DFT results

[spin-polarised G₀W₀@r²SCAN (with PBEsol+U's spin-orbit coupling added)] V2TiO4 in #227, start: r²SCAN: fundamental gap from one-shot GW on top of r2SCAN with SOC included = 1.38 eV, exchange splitting of the conduction band edge from G0W0 on top of r2SCAN including spin-orbit coupling = 0.00 eV, r2SCAN+G0W0+SOC separation between the conduction band edge and the lowest unoccupied d state = 0.00 eV
[spin-polarised G₀W₀@r²SCAN (with PBEsol+U's spin-orbit coupling added)] normal spinel ZFO, start: r²SCAN: fundamental gap from one-shot GW on top of r2SCAN with SOC included = 2.64 eV, exchange splitting of the conduction band edge from G0W0 on top of r2SCAN including spin-orbit coupling = 0.00 eV, r2SCAN+G0W0+SOC separation between the conduction band edge and the lowest unoccupied d state = 0.00 eV